Calculated properties

| Crystal | Symmetry | Functional | Result |
|---|---|---|---|
| ZnSc6S5 | C2/m | r2SCAN | unit cell volume (Z = 2) 434.2 Å³ |
| In5NAs4 | Imm2 | PBEsol | unit cell volume 501.5 Å³; number of formula units Z 2 |
| Ni3Zr2 | Cmce | r2SCAN+rVV10 | unit cell volume 300.8 Å³; number of atoms in the cell 20 |
| R8 Ge | R-3 | GFN1-xTB (tight binding) | unit cell volume (hexagonal axes) 538.2 Å³; number of atoms in the cell 24; volume per atom 22.42 Å³ |
| PuOs2Si2 | I4/mmm | PBEsol | unit cell volume 163.9 Å³; number of atoms in the cell 10 |
| Hg3MgSr2 | Cm | PBEsol | unit cell volume 330.8 Å³; number of formula units Z 2 |
| AlGa4As5 | I-4 | PET-OMat-S (machine-learned potential) | unit cell volume 475.4 Å³; number of formula units Z 2 |
| MoWNb2C4 | Cm | PBEsol | unit cell volume 172.2 Å³; number of formula units Z 2; volume per atom 10.76 Å³ |
| TiCrV2O8 | C2/m | SevenNet-0 (machine-learned potential) | unit cell volume (24 atoms) 298.8 Å³ |
| TiGeO4 | Pnc2 | rigid-ion Morse (force field) | unit cell volume 118.5 Å³; number of formula units Z 2; volume per atom 9.877 Å³ |
| PdCs2S2 | Cmc21 | PET-OMat-S (machine-learned potential) | unit cell volume 619.0 Å³; number of atoms in the cell 20 |
| CdMgO2 | R3m | PBEsol | unit cell volume (hexagonal axes, 12 atoms) 166.9 Å³ |
| LiTbO2 | Pnma | r2SCAN | unit cell volume 201.1 Å³; number of atoms in the cell 16 |
| Na3CN5 | Cm | r2SCAN | unit cell volume (18 atoms) 247.7 Å³ |
| FeSCl7 | P21/c | r2SCAN+U+rVV10 | unit cell volume 1004 Å³; number of formula units Z 4 |
| In3Ag8 | C2/m | r2SCAN | unit cell volume (22 atoms) 406.6 Å³ |
| AlIn2Sb3 | I-4m2 | PET-OMAD-S (machine-learned potential) | unit cell volume 391.4 Å³; number of atoms in the cell 12; volume per atom 32.62 Å³ |
| TcHfP | P-62m | r2SCAN | unit cell volume (Z = 3) 136.0 Å³ |
| Sr3PtO4 | I4/mmm | SOGGA11 | unit cell volume 265.8 Å³; number of atoms in the cell 16 |
| MoCrLiCl7 | C2 | r2SCAN | unit cell volume (40 atoms) 926.8 Å³ |
| Pt2Ta | I4/mmm | PET-OMat-S (machine-learned potential) | unit cell volume 98.66 Å³; number of atoms in the cell 6 |
| CrK2F5 | P4/mmm | r2SCAN+U | unit cell volume 135.3 Å³; number of formula units Z 1 |
| NbTaLi2O6 | R3 | PBEsol | unit cell volume (hexagonal axes) 332.3 Å³; number of formula units Z 3 |
| Al2AsSb | R3m | RPBE | unit cell volume (hexagonal axes) 329.3 Å³; number of atoms in the cell 12 |